Simulation summary

At the r2SCAN+U level, K2NaPu3O12 in R-3m shows a sizes of spin moments (with spin-orbit coupling, Pu) of 0.99 μB and a net spin moment (with spin-orbit coupling) of 0.97 μB per formula unit.
At the r2SCAN+U level, Ni3PtO6 in No. 146 shows a sizes of spin moments (with spin-orbit coupling, Pt) of 0.17 μB and a net spin moment (with spin-orbit coupling) of 4.03 μB per formula unit.
At the r2SCAN+U level, Sr2UZrO6 in No. 14 shows a sizes of spin moments (with spin-orbit coupling, U) of 1.56 μB.
At the r2SCAN level, MnFe4Ir15 in No. 123 shows a sizes of spin moments (with spin-orbit coupling, Mn) of 3.39 μB and a sizes of spin moments (with spin-orbit coupling, Fe) of 3.21 μB.
At the r2SCAN+U level, LiAc3Co2O9 in No. 164 shows a sizes of spin moments (with spin-orbit coupling, Co) of 1.03 μB.
According to r2SCAN+U, SrCoPoO5 in No. 15 has a sizes of spin moments (with spin-orbit coupling, Co) of 2.45 μB.
At the r2SCAN level, ScNpO3 in No. 62 shows a sizes of spin moments (with spin-orbit coupling, Np) of 3.20 μB.
At the r2SCAN+rVV10 level, CaPuI6 in R-3 shows a sizes of spin moments (with spin-orbit coupling, Pu) of 4.14 μB and a net spin moment (with spin-orbit coupling) of 3.94 μB per formula unit.
According to r2SCAN, KLi6IrO6 in R-3m has a sizes of spin moments (with spin-orbit coupling, Ir) of 0.78 μB and a sizes of spin moments (with spin-orbit coupling, O) of 0.08 μB.
According to r2SCAN, MnU2O2Se3 in I4/mmm has a sizes of spin moments (with spin-orbit coupling, Mn) of 4.24 μB, a sizes of spin moments (with spin-orbit coupling, U) of 1.74 μB and a net spin moment (with spin-orbit coupling) of 8.73 μB per formula unit.
According to r2SCAN, NaTlCu2F8 in No. 97 has a sizes of spin moments (with spin-orbit coupling, Cu) of 0.76 μB.
At the r2SCAN level, BiSc2IrO8 in Cmmm shows a sizes of spin moments (with spin-orbit coupling, Ir) of 0.74 μB.
At the r2SCAN level, CoPd3Pt4 in I4/mmm shows a sizes of spin moments (with spin-orbit coupling, Co) of 2.33 μB, a sizes of spin moments (with spin-orbit coupling, Pt) of 0.35 μB and a net spin moment (with spin-orbit coupling) of 4.54 μB per formula unit.
At the r2SCAN+rVV10 level, EuAuSb in No. 194 shows a sizes of spin moments (with spin-orbit coupling, Eu) of 6.84 μB and a net spin moment (with spin-orbit coupling) of 6.96 μB per formula unit.
At the r2SCAN level, Fe4Pd2Pt3 in C2/m shows a sizes of spin moments (with spin-orbit coupling, Fe) of 3.29 μB, a sizes of spin moments (with spin-orbit coupling, Pd) of 0.30 μB, a sizes of spin moments (with spin-orbit coupling, Pt) of 0.41 μB and a net spin moment (with spin-orbit coupling) of 14.51 μB per formula unit.
At the r2SCAN+rVV10 level, Am3Bi in No. 194 shows a sizes of spin moments (with spin-orbit coupling, Am) of 6.72 μB, a sizes of spin moments (with spin-orbit coupling, Bi) of 0.17 μB and a net spin moment (with spin-orbit coupling) of 21.88 μB per formula unit.
According to r2SCAN, CuCrHfS4 in Cm has a sizes of spin moments (with spin-orbit coupling, Cr) of 2.73 μB.
According to r2SCAN, Ra2BiIrO6 in No. 225 has a sizes of spin moments (with spin-orbit coupling, Ir) of 0.79 μB and a net spin moment (with spin-orbit coupling) of 1.82 μB per formula unit.
According to r2SCAN+rVV10, K2TaCl6 in Fm-3m has a sizes of spin moments (with spin-orbit coupling, Ta) of 0.53 μB and a net spin moment (with spin-orbit coupling) of 0.97 μB per formula unit.
At the r2SCAN+rVV10 level, TlGdSe2 in No. 166 shows a sizes of spin moments (with spin-orbit coupling, Gd) of 6.96 μB.
At the r2SCAN level, La2Co2Te in No. 194 shows a sizes of spin moments (with spin-orbit coupling, La) of 0.16 μB, a sizes of spin moments (with spin-orbit coupling, Co) of 1.75 μB and a net spin moment (with spin-orbit coupling) of 2.33 μB per formula unit.
At the r2SCAN level, Mg3HfFe8 in No. 160 shows a sizes of spin moments (with spin-orbit coupling, Mg) of 0.16 μB, a sizes of spin moments (with spin-orbit coupling, Hf) of 0.62 μB, a sizes of spin moments (with spin-orbit coupling, Fe) of 2.65 μB and a net spin moment (with spin-orbit coupling) of 18.63 μB per formula unit.
According to r2SCAN, Li2PbNpS4 in No. 10 has a sizes of spin moments (with spin-orbit coupling, Np) of 2.79 μB.
At the r2SCAN level, Y5Ge2Sb in No. 140 shows a sizes of spin moments (with spin-orbit coupling, Y) of 0.16 μB and a net spin moment (with spin-orbit coupling) of 1.98 μB per formula unit.